First-principles data

RbSr2IrO5 (#71) by r2SCAN => distance to the next valence band of its spin 0.00 eV
Cu5O4(PO4)2 (P-1) by r2SCAN => distance to the next valence band of its spin 0.12 eV